At the HSE12 level, TaAuGa2 (P4/mmm) shows a cell volume V (4 atoms) of 64.44 Å³.
At the HSE06 level, Sn3Si2Te6 (R-3c) shows a cell volume V (hexagonal axes) of 2233 Å³ and a number of formula units Z of 6.
According to PBEsol, Rb4BeAsP (R3m) has a unit-cell volume (hexagonal axes) of 758.1 Å³, a number of formula units Z of 3 and a volume per atom of 36.10 Å³.
According to r2SCAN, LuTeF (R-3m) has a cell volume V (hexagonal axes, 18 atoms) of 416.1 Å³ and a volume per atom of 23.12 Å³.
According to r2SCAN, Sr2Ga3 (Cmcm) has a unit cell volume of 557.8 Å³ and a number of atoms in the cell of 20.
At the rev-vdW-DF2 level, RbClO3 (R3m) shows a unit cell volume (hexagonal axes, 15 atoms) of 257.6 Å³.
According to PBEsol, PdCu4In (F-43m) has a volume of the unit cell of 319.4 Å³ and a number of formula units Z of 4.
According to r2SCAN, V3C (I-4) has a volume of the conventional unit cell (32 atoms) of 341.1 Å³.